First-principles data

monoclinic SrBiFeO4 (P21/m)
functional: r²SCAN+U
remark: has imaginary modes
most imaginary phonon frequency: -63 cm-1
highest phonon frequency: 729 cm-1
highest longitudinal phonon frequency at gamma: 729 cm-1